Simulation summary

compound  space group  system  theory  formation energy with Fermi level in mid gap [eV]
2H-WS2  P63/mmc  F on S's site, in the growth that favours it most  r2SCAN+rVV10 with HSE06 band edges  1.78